Computed values

r²SCAN run on Sc4Zr2Co2N (C2/m) finished: cell volume V = 320.0 Å³, number of formula units Z = 2
r²SCAN run on SnAu4Pd (#12) finished: cell volume V = 214.2 Å³, number of formula units Z = 2
PET-OMAD-S (machine-learned potential) run on GaAlMo4W2 (#47) finished: volume of the unit cell = 119.6 Å³, number of atoms in the cell = 8, volume per atom = 14.96 Å³
r²SCAN run on Pt14NiCr (#123) finished: cell volume = 238.9 Å³, number of formula units Z = 1, volume per atom = 14.93 Å³
GGA-PBEsol run on Ir4Rh6Ni3Pt (P1) finished: cell volume = 184.5 Å³, number of formula units Z = 1
r2SCAN+D3 run on Sb2(NH3)NHCl12 (P1) finished: unit cell volume (Z = 1) = 453.8 Å³, volume per atom = 22.69 Å³
GGA-PBE run on ZnLa (#221) finished: volume of the conventional unit cell = 53.27 Å³, number of atoms in the cell = 2
GGA-PBEsol run on VLi7O6 (#146) finished: cell volume V (hexagonal axes) = 355.9 Å³, number of atoms in the cell = 42
GGA-PBEsol run on ordered Mo0.5W0.5Ge2 (#65) finished: unit cell volume (12 atoms) = 178.5 Å³
r2SCAN+D4 run on FeSi-type RuGe finished: cell volume V = 113.4 Å³, number of formula units Z = 4, volume per atom = 14.17 Å³
GGA-PBE run on MnCuKS2 (#119) finished: conventional cell volume (10 atoms) = 205.1 Å³
HSE run on Rb2TeS4 (#12) finished: unit-cell volume (14 atoms) = 428.4 Å³
SevenNet-l3i5 (machine-learned potential) run on VNb4N5 (#87) finished: unit cell volume (Z = 2) = 211.5 Å³
r²SCAN run on Ru2CoYC (#123) finished: volume of the conventional unit cell = 67.80 Å³, number of atoms in the cell = 5, volume per atom = 13.56 Å³
r2SCAN+rVV10 run on Y9Ba2P8 (#166) finished: unit cell volume (hexagonal axes, 57 atoms) = 1529 Å³, volume per atom = 26.82 Å³
r²SCAN run on Al4Pt (#166) finished: cell volume V (hexagonal axes) = 234.7 Å³, number of formula units Z = 3
r²SCAN run on chalcopyrite LiGaTe2 (I-42d) finished: volume of the conventional unit cell = 481.0 Å³, number of atoms in the cell = 16
HSEsol run on VMo (#221) finished: unit cell volume = 27.55 Å³, number of formula units Z = 1, volume per atom = 13.77 Å³
r²SCAN run on Y2Ba3P4 (#11) finished: volume of the conventional unit cell = 2164 Å³, number of formula units Z = 8
MS1 run on Ta2SrPb3O9 (#164) finished: cell volume (15 atoms) = 239.8 Å³
HISS run on CuRu4Nb3 (#139) finished: unit cell volume (16 atoms) = 236.4 Å³
GGA-PBEsol run on ZnPbSSe (#8) finished: unit-cell volume (Z = 4) = 388.8 Å³
RPBE run on MgCNi3 (#221) finished: unit cell volume (Z = 1) = 57.07 Å³
PET-MAD-S 1.6 (machine-learned potential) run on GaInCu2Se4 (#82) finished: volume of the conventional unit cell = 400.6 Å³, number of formula units Z = 2
r2SCAN+rVV10 run on BeRuTi2P2 (#115) finished: unit cell volume (Z = 1) = 76.44 Å³, volume per atom = 12.74 Å³
r2SCAN+rVV10 run on NbTi5C3 (#12) finished: volume of the unit cell (Z = 8) = 961.2 Å³, volume per atom = 13.35 Å³
r2SCAN+rVV10 run on SnZnLi2S4 (#82) finished: unit cell volume (Z = 2) = 336.2 Å³
HISS run on SnIn5Mg2Ni4 (#111) finished: unit-cell volume (Z = 1) = 229.0 Å³
vdW-DF2 run on AgPdLu2 (#123) finished: unit cell volume = 92.38 Å³, number of formula units Z = 1, volume per atom = 23.09 Å³
rSCAN run on LiCd (P4/mmm) finished: conventional cell volume (2 atoms) = 35.91 Å³
vdW-DF-cx run on cadmium selenide (#166) finished: unit cell volume (hexagonal axes, Z = 6) = 363.8 Å³
r²SCAN run on Ti2MnNi3Sb3 (Imm2) finished: unit cell volume (Z = 2) = 310.1 Å³